Simulation summary

Q: What does HSE06, on r2SCAN+rVV10's cells give for Cs2ErInBr6 (space group I4/m, #87) (remark: 4f levels left out)?
A: The HSE06 gap pressure coefficient ∂Eg/∂p is -250.0 meV per GPa and the HSE06 band gap volume deformation potential is 4.66 eV.